First-principles data

compound; symmetry; case; theory; remark; result
MgTi3Rh4; R-3m; -; r²SCAN; -; calculated Eg 0.00 eV
ScMg2Ag6; C2/c; -; r²SCAN; -; "mean Sc Bader volume 11.5 Å³; mean Mg Bader volume 6.3 Å³; mean Ag Bader volume 23.1 Å³"
CsRbCaCl4; I4mm; under biaxial strain of -1.2% in the (001) plane; r²SCAN; -; "lattice parameter a 5.289 Å; lattice parameter c 17.04 Å; density 2.788 g/cc; average nearest-neighbor distance 2.871 Å; shortest center-to-vertex distance in the Rb coordination polyhedron 3.342 Å; maximum distance from Rb to its first-shell neighbors 3.750 Å"
CaYHf3N5; R3m; -; r²SCAN; -; "G-modulus 152 GPa; tensile modulus 367 GPa"
Cu4Ag3; I4/mmm; -; r²SCAN; -; "spectral reflectance R(λ) at 450 nm 64 %; spectral reflectance R(λ) at 550 nm 72 %; spectral reflectance R(λ) at 633 nm 83 %; spectral reflectance R(λ) at 650 nm 85 %"
AuCu3-type LaPb3; -; -; r²SCAN; -; "free-carrier plasma frequency 6.6 eV; r.m.s. band velocity at the Fermi level 0.86 ×10⁶ m/s; spin-summed density of states at the Fermi energy 0.68 per eV per atom; Eliashberg coupling constant λ 0.88; transport electron-phonon coupling constant 0.89; phonon energy at which the cumulative transport electron-phonon coupling reaches half its total 6.7 meV"
Fm-3m Au(111) on P63mc CdBr2(0001) [4H polytype]; -; -; r²SCAN+rVV10 with HSE06 band edges; this method failed a lab check: a barrier's change between two metals on one substrate; "n-SBH 0.715 eV; p-SBH 3.17 eV"
film of ZrMo2(100) on WO3(001); -; -; r²SCAN+rVV10; this method failed a lab check: work of separation; ideal work of separation 3.31 J/m²
NaYO2; C2/c; -; r²SCAN; -; "E_hull 0.0 meV per atom; E_coh 5.77 eV atom⁻¹; density 4.40 g/cc"
LaInCaTe3; Cmcm; -; BEEF-vdW; -; electron effective mass 0.40 m_0
Mg2VN3; Cmc21; Mg-on-vanadium antisite (Mg_V), Δμ at the growth limit of lowest defect ΔHf; r²SCAN with HSE06 band edges; -; "formation energy at the VBM for charge state +3 2.07 eV; formation energy at the VBM for charge state +2 2.36 eV; formation energy at the VBM for charge state 0 4.71 eV; formation energy at the VBM for charge state -1 6.20 eV; formation energy at the VBM for charge state -2 7.60 eV"
RbRuS2; C2/c; -; DFT-LDA; doubtful: it includes the strain energy of another functional's geometry; ΔHf -0.84 eV atom⁻¹